Within PBEsol, Mo3Rh2Pt (space group P-6m2, #187) (keeping the Mo3Rh2Ni lattice) is found to have a DOS within ~0.2 eV of E_F of 0.796 states/eV per atom.
ZrSnSSe3 (space group Cm, #8) was studied in rev-vdW-DF2, where its DOS within ~0.2 eV of E_F equals 0.279 states/eV per atom.
ordered FeSi0.5Ge0.5 (space group P21, #4) was studied in AM05, where its DOS within ~0.2 eV of E_F equals 0.931 states/eV per atom, its spin polarisation near the Fermi level equals -40.18 % and its largest local spin magnetic moment μ_spin equals 1.005 μ_B.
Within HSE06, NbMnAs (space group P-62m, #189) (remark: not the ground state) is found to have a DOS within ~0.2 eV of E_F of 0.405 states/eV per atom, a spin polarisation near the Fermi level of -22.82 % and a largest local spin magnetic moment μ_spin of 3.689 μ_B.
Within rMS-RPBEl, In5PSb4 (space group R3m) is found to have a DOS within ~0.2 eV of E_F of 0.044 states/eV per atom.
Zr2TiIr2In3 (space group Amm2, #38) was studied in HSE06 (remark: doubtful), where its DOS within ~0.2 eV of E_F equals 0.183 states/eV per atom.
The (0001) facet of La2Pd6P (space group R-3m, #166) (thickness t = 22.6 Å) was studied in r²SCAN+SOC, where its DOS within ~0.2 eV of E_F equals 0.471 states/eV per atom.
B2 RhAl (space group Pm-3m) (-1% biaxial strain in the (111) plane) was studied in optPBE-vdW, where its DOS within ~0.2 eV of E_F equals 0.329 states/eV per atom, its Fermi velocity averaged over the Fermi surface equals 5.088 10⁵ m/s, its strain energy equals 3.131 meV/atom and its mean in-plane stress (negative in compression) equals -3.648 GPa.
Within vdW-DF3-opt1, Ta2NiAs (space group P21/m, #11) is found to have a DOS within ~0.2 eV of E_F of 0.524 states/eV per atom.
Within LDA, Ru2Mo2Si3Ge (space group P4mm, #99) (keeping the Co2Mo2Si3Ge lattice) (remark: doubtful) is found to have a DOS within ~0.2 eV of E_F of 0.568 states/eV per atom.
Within PBEsol, Co4NbV3 (space group I4/mmm, #139) is found to have a DOS within ~0.2 eV of E_F of 1.118 states/eV per atom.
Within PBEsol, Mg4ZnGa (space group P4/mmm) (+1.5% uniaxial strain along [100]) is found to have a DOS within ~0.2 eV of E_F of 0.390 states/eV per atom, a strain energy of 0.539 meV/atom and an applied uniaxial stress (σ > 0 for tension) of 0.660 GPa.
Ag2ZnSnOTe3 (space group Cm, #8) was studied in PBEsol, where its DOS within ~0.2 eV of E_F equals 0.194 states/eV per atom.
CuS (space group F-43m, #216) was studied in TM, where its DOS within ~0.2 eV of E_F equals 0.816 states/eV per atom and its Fermi velocity averaged over the Fermi surface equals 4.947 10⁵ m/s.
SrPtAl2 (space group R-3m) was studied in r2SCAN, where its DOS within ~0.2 eV of E_F equals 0.688 states/eV per atom, its Fermi velocity averaged over the Fermi surface equals 4.121 10⁵ m/s, its direction-averaged Drude plasma frequency equals 4.617 eV, its in-plane Drude plasma frequency equals 5.404 eV, its c-axis Drude plasma frequency equals 2.351 eV and its ρ_0λ averaged over transport directions equals 14.22 10⁻¹⁶ Ω m².
La6IrSn2 (space group P-62m) was studied in vdW-DF-cx, where its DOS within ~0.2 eV of E_F equals 1.378 states/eV per atom.
Within HISS, V3Cu2 (space group I4/mmm, #139) (6 GPa) is found to have a DOS within ~0.2 eV of E_F of 0.470 states/eV per atom.
Within HSE12, the (10-10) facet of Mg2Ga (space group R32, #155) (thickness t = 7.7 Å) is found to have a DOS within ~0.2 eV of E_F of 0.290 states/eV per atom.
Within WC, the (100) surface of FeCo5Ni2 (space group I4/mmm) (6.9 Å film) is found to have a DOS within ~0.2 eV of E_F of 1.351 states/eV per atom, a spin polarisation near the Fermi level of -74.83 % and a largest local spin magnetic moment μ_spin of 2.974 μ_B.
TiRu3C (space group Pm-3m, #221) was studied in LDA, where its DOS within ~0.2 eV of E_F equals 0.279 states/eV per atom.
UCuSn (space group P63/mmc, #194) (+3% (0001) biaxial strain) was studied in r2SCAN, where its DOS within ~0.2 eV of E_F equals 0.877 states/eV per atom, its spin polarisation near the Fermi level equals 33.37 %, its largest local spin magnetic moment μ_spin equals 2.510 μ_B, its strain energy equals 18.47 meV/atom and its mean in-plane stress (negative in compression) equals 4.843 GPa.
Fe2Pt3Ni (space group C2/m) was studied in PBEsol, where its DOS within ~0.2 eV of E_F equals 0.927 states/eV per atom, its spin polarisation near the Fermi level equals -48.43 % and its largest local spin magnetic moment μ_spin equals 3.018 μ_B.
AuAgCo2In2 (space group P3m1, #156) was studied in OFR2, where its DOS within ~0.2 eV of E_F equals 0.765 states/eV per atom, its spin polarisation near the Fermi level equals -53.48 % and its largest local spin magnetic moment μ_spin equals 1.550 μ_B.
Within PBEsol, the (11-20) facet of FeCo3Ni3 (space group R3m, #160) (thickness t = 6.1 Å) is found to have a DOS within ~0.2 eV of E_F of 1.243 states/eV per atom, a spin polarisation near the Fermi level of -72.80 % and a largest local spin magnetic moment μ_spin of 2.942 μ_B.
YZrInAl (space group P4mm, #99) was studied in PBEsol, where its DOS within ~0.2 eV of E_F equals 0.777 states/eV per atom and its Fermi velocity averaged over the Fermi surface equals 3.193 10⁵ m/s.
Within HSE06, the (11-20) surface of Ni2AgIn2 (space group P3m1) (8.6 Å film) (remark: doubtful) is found to have a DOS within ~0.2 eV of E_F of 0.440 states/eV per atom.
Within PBEsol, MnFe2Ni (space group I4/mmm, #139) (+1% (001) biaxial strain) (remark: doubtful) is found to have a DOS within ~0.2 eV of E_F of 0.989 states/eV per atom, a Fermi velocity averaged over the Fermi surface of 2.489 10⁵ m/s, a spin polarisation near the Fermi level of -30.98 %, a largest local spin magnetic moment μ_spin of 2.257 μ_B, a strain energy of 2.466 meV/atom and a mean in-plane stress (negative in compression) of 3.499 GPa.
Ti3ZnB4 (space group Pmmm, #47) was studied in r²SCAN+rVV10, where its DOS within ~0.2 eV of E_F equals 0.183 states/eV per atom.
The (001) surface of Sr2Ga3 (space group Cmcm) (4.3 Å film) was studied in r²SCAN+D3(BJ), where its DOS within ~0.2 eV of E_F equals 0.428 states/eV per atom.
The (11-20) facet of BaRh2Zn (space group R-3m, #166) (thickness t = 8.8 Å) was studied in r²SCAN+SOC, where its DOS within ~0.2 eV of E_F equals 0.903 states/eV per atom.
K2ZrTaO6 (space group Fm-3m, #225) was studied in r2SCAN, where its DOS within ~0.2 eV of E_F equals 0.519 states/eV per atom.
Within PBEsol, the (110) surface of V3Mo (space group Fm-3m) (6.4 Å film) is found to have a DOS within ~0.2 eV of E_F of 1.380 states/eV per atom.